First-principles data

Q: What does SCAN+rVV10 give for Al2GaBSb4 in R3m, rhombohedral?
A: The formation energy per atom is 0.1 eV atom⁻¹.

Q: What does r2SCAN meta-GGA give for Ga3Zn2Sc in Cmmm, orthorhombic (remark: metallic, and in good metals electrons carry most of the heat)?
A: The Pugh's ratio B/G is 1.66, the longitudinal sound velocity vL is 4.85 km/s, the transverse wave speed cT is 2.80 km/s, the mean sound velocity vm is 3.11 km/s, the characteristic Debye temperature Θ is 366 K and the κL,min is 0.91 W/m-K.

Q: What does r2SCAN+rVV10 give for GaSnNaF6 in P3, trigonal (with the lattice vectors of InSnGaF6)?
A: The lowest zone-centre optic mode frequency (negative when imaginary) is 64.05 1/cm.

Q: What does r2SCAN meta-GGA give for Ga2Li2GeS6 in Fdd2, orthorhombic?
A: The electron effective mass is 1.70 m_e.

Task: estimate the r2SCAN meta-GGA result for a pair made of hydrogen at an interstitial site and hydrogen at an interstitial site in AlN.
Answer: pair binding energy for H_i^{•} + H_i^{•} → (H_i–H_i)^{••} (isolated defects minus complex) -0.29 eV, pair binding energy for H_i′ + H_i^{•} → (H_i–H_i)^{×} (isolated defects minus complex) 1.62 eV and pair binding energy for H_i′ + H_i′ → (H_i–H_i)′′ (isolated defects minus complex) -0.37 eV

Task: estimate the r2SCAN meta-GGA result for a disordered solid solution of GdxBi1−xVO4 (x = 0.625) in I41/amd, tetragonal.
Answer: average Gd–O bond length 2.41 angstrom and average Bi–O bond length 2.44 angstrom

Task: estimate the r2SCAN meta-GGA result for Al5Rh2 in P63/mmc, hexagonal (remark: without LO-TO splitting).
Answer: highest-frequency Γ mode without LO–TO splitting 440 1/cm

Q: What does r2SCAN+U give for Co2BaSb2O8 in R-3, rhombohedral?
A: The average volume per atom is 14 Å³ per atom.

Task: estimate the r2SCAN meta-GGA result for ZrHfBa2O6 in P4/mmm, tetragonal (-1.6% (001) biaxial strain).
Answer: computed direct band gap 3.934 eV

Q: What does r2SCAN meta-GGA give for Ir8Sr3B6 in Fmmm, orthorhombic?
A: The reflectivity for light of wavelength 450 nm is 43 %, the reflectivity for light of wavelength 550 nm is 47 %, the reflectivity for light of wavelength 633 nm is 49 % and the reflectivity for light of wavelength 650 nm is 49 %.

Task: estimate the r2SCAN meta-GGA result for PuCaO2Br in P21/m, monoclinic.
Answer: E(VB) − E(VB−1) in the spin channel of the valence-band maximum 0.00 eV

Task: estimate the r2SCAN+U result for Mn2TiO6 in P-31m.
Answer: Pugh's ratio B/G 1.76, longitudinal sound velocity vL 9.31 km/s, transverse wave speed cT 5.29 km/s, mean sound velocity vm 5.88 km/s, characteristic Debye temperature Θ 827 K and κL,min 2.5 W/m-K

Task: estimate the r2SCAN+U and HSE06 result for MgVO3 in Cmcm.
Answer: strongest IR peak position 527 1/cm, absolute infrared intensity of the most intense band 1212 km/mol, total intensity of the IR-active modes 3437 km/mol and highest infrared-active longitudinal optical mode frequency 1084 1/cm

Task: estimate the HSE06 hybrid DFT result for an arsenic dopant on a selenium site in Rb4Th2P6Se18 in P-1, triclinic (2i Wyckoff site with reduced coordinates (0.11, 0.27, 0.83)) (remark: further charges may be stable).
Answer: (+/-) level relative to the valence band maximum 1.01 eV and (+/-) level's depth below the conduction band minimum 1.32 eV

Q: What does r2SCAN+rVV10 with HSE06 band edges give for a cadmium-on-selenium antisite defect in ordered Mg0.2Cd0.8Se in I-4, tetragonal (2c site (0, 0.5, 0.25), most favorable growth conditions for this defect)?
A: The defect formation energy at mid-gap is 1.47 eV.

Task: estimate the r2SCAN meta-GGA result for hcp La in P63/mmc.
Answer: cohesive energy 3.92 eV atom⁻¹ and D_calc 5.90 g/cm^3
In the lab, La (double hcp, P63/mmc) shows a density of 6.2 g/cm³ (298 K). In the lab, La (hexagonal, P63/mmc) shows a cohesive energy of 4.47 eV per atom.

Q: What does r2SCAN+rVV10 give for Pt3RhTe8 in R-3m?
A: The formation energy per atom is -0.4 eV atom⁻¹.

Task: estimate the r2SCAN+rVV10 result for BiAm3 in P63/mmc, hexagonal.
Answer: computed electronic band gap 0.0 eV

Task: estimate the r2SCAN meta-GGA result for Eu2TiSbO7 in Ima2.
Answer: closest Ti–O contact distance 1.82 angstrom, closest Sb–O contact distance 1.98 angstrom and closest Eu–O contact distance 2.26 angstrom

Q: What does r2SCAN + spin-orbit coupling give for electrons in α-Mg2V2O7 in P21/c (remark: The electrons are so heavy that they may hop rather than move in bands, which the calculation assumes)?
A: The thermopower S with 1e+18 carriers/cm³ at 300 K is -810 μV/K, the thermopower S with 1e+19 carriers/cm³ at 300 K is -611 μV/K, the thermopower S with 1e+20 carriers/cm³ at 300 K is -413 μV/K and the thermopower S with 1e+21 carriers/cm³ at 300 K is -216 μV/K.

Q: What does r2SCAN+rVV10 give for half-Heusler LiAlSi(110)/monoclinic Ba2ZnO3(010)?
A: The work of separation is 0.53 J/m^2, the shortest film–substrate distance is 1.78 angstrom and the dipole-induced potential shift at the interface is 1.39 eV.

Task: estimate the r2SCAN meta-GGA result for Mn8NbHf3 in P3m1, trigonal.
Answer: Hf-projected spin moment magnitude from a calculation with spin-orbit coupling 0.20 μB and Nb-projected spin moment magnitude from a calculation with spin-orbit coupling 0.48 μB

Q: What does r2SCAN meta-GGA give for Nb3SrO7N in Cm, monoclinic?
A: The elastic stiffness constant C11 is 157 GPa, the elastic stiffness constant C12 is 96.3 GPa, the elastic stiffness constant C13 is 78.7 GPa, the elastic stiffness constant C22 is 276 GPa, the elastic stiffness constant C23 is 90.7 GPa and the elastic stiffness constant C33 is 168 GPa.

Task: estimate the r2SCAN meta-GGA result for Pt3PdCa2Sb4 in P-4m2, tetragonal.
Answer: L* (CIELAB colour) 72, CIE a* 10, CIELAB yellow-blue coordinate b* 8 and CIE 1976 a,b chroma 13

Q: What does PET-OMat-S (machine-learned potential) give for AuNa3Se2 in R-3c, rhombohedral?
A: The lowest zone-centre optic mode frequency (negative when imaginary) is 49.81 1/cm.

Q: What does r2SCAN meta-GGA give for Sc8CN3 in R-3m?
A: The phonon energy at which the cumulative resistivity at 77 K reaches 50% of its total is 26 meV.

Task: estimate the r2SCAN+U result for NiTeO4 in Imma, orthorhombic (temp. 600 K).
Answer: cutoff frequency for 50% of the phonon heat transport in 100 nm grains 80 1/cm and cutoff frequency for 90% of the phonon heat transport in 100 nm grains 196 1/cm

Task: estimate the r2SCAN+U+rVV10 shifted to the HSE06 gap result for MnK3Cl7 in P4/mbm, tetragonal.
Answer: computed offset of the absorption onset above the band gap 0.03 eV, E_onset (direct absorption, α = 10/μm) 2.23 eV, α_dir(589 nm) 0.00 per μm and ideal solar conversion efficiency of a 0.5 micron thick PV cell without phonon-assisted absorption 19.9 %

Q: What does r2SCAN meta-GGA give for Al4ZnPd3Ca2 in P-4m2, tetragonal?
A: The interband ε2 at 3 eV is 4.1 and the interband ε2 at 5 eV is 5.7.

Q: What does HSE06 + spin-orbit coupling give for holes in the valence band of TaCu3Se3S in R3m, rhombohedral?
A: The peak thermoelectric power factor per relaxation time at 300 K for a thermopower magnitude of 100 μV/K or more is 11 ×10¹⁰ W/(m K² s).

Task: estimate the r2SCAN+rVV10 result for NbS2 in P63mc.
Answer: mean Bader charge on niobium atoms 1.73 e and mean Bader charge on sulfur atoms -0.87 e

Q: What does r2SCAN meta-GGA give for SnAu2Mg2 in P4/mbm, tetragonal?
A: The optical absorption per unit volume of a small spherical particle in water between 400 and 700 nm is 9.3 μm²/μm³ and the optical absorption per unit volume of a small spherical particle in water between 700 and 1350 nm is 2.4 μm²/μm³.